Simulation summary

r²SCAN gives Ca2MgPt7P3 (I-4m2) a volume of the conventional unit cell (26 atoms) of 436.8 Å³ and a volume per atom of 16.80 Å³.
PBE+U gives LiBa$_2$Fe$_3$O$_6$ (Fmmm) a volume of the conventional unit cell (Z = 8) of 1440 Å³.
WC predicts that PdAu5Ag4 (Cmmm) has a volume of the conventional unit cell of 333.6 Å³, a number of atoms in the cell of 20 and a volume per atom of 16.68 Å³.
PET-OMat-S (machine-learned potential) gives Ga$_4$NP$_2$Sb (Pmm2) a volume of the conventional unit cell (Z = 1) of 161.5 Å³.
r²SCAN gives U$_2$B$_2$N (P-6m2) a volume of the conventional unit cell (5 atoms) of 61.90 Å³ and a volume per atom of 12.38 Å³.
MACE-MPA-0+D3(BJ) (machine-learned potential) predicts that GaAl$_2$BN$_4$ (P-6m2) (remark: doubtful: it relaxed to a cell whose proportions differ from the given one's by over 8%) has a volume of the conventional unit cell of 87.37 Å³, a number of atoms in the cell of 8 and a volume per atom of 10.92 Å³.
SevenNet-l3i5 (machine-learned potential) predicts that ordered BaPbHf$_{1.5}$Zr$_{0.5}$O$_6$ (P-4m2) has a volume of the conventional unit cell (20 atoms) of 295.0 Å³ and a volume per atom of 14.75 Å³.
r²SCAN+rVV10 predicts that AgBi2O2I3 (C2221) has a volume of the conventional unit cell of 843.2 Å³, a number of atoms in the cell of 32 and a volume per atom of 26.35 Å³.
r²SCAN predicts that SrY$_2$Ag$_2$Au (I4mm) has a volume of the conventional unit cell of 602.2 Å³ and a number of formula units Z of 4.
MACE-MPA-0 (machine-learned potential) predicts that Cd$_2$Mg$_3$ZnSe$_6$ (P1) has a volume of the conventional unit cell (Z = 1) of 330.0 Å³.
r²SCAN predicts that Th$_2$Se$_3$ (Pmc2$_1$) has a volume of the conventional unit cell (10 atoms) of 275.1 Å³.
LDA gives zinc-blende BAs a volume of the conventional unit cell of 105.9 Å³, a number of formula units Z of 4 and a volume per atom of 13.23 Å³.
r²SCAN gives SnGe$_2$O$_6$ (C222) a volume of the conventional unit cell of 330.4 Å³, a number of formula units Z of 2 and a volume per atom of 18.35 Å³.
r²SCAN gives YAlCO (R-3m) a volume of the conventional unit cell (hexagonal axes, 24 atoms) of 320.6 Å³.
MS2 predicts that Heusler Ru$_2$MnGe has a volume of the conventional unit cell (Z = 4) of 209.1 Å³.
PET-OMat-S+D3(BJ) (machine-learned potential) predicts that Ba4Bi2O (I4mm) has a volume of the conventional unit cell of 523.5 Å³ and a number of formula units Z of 2.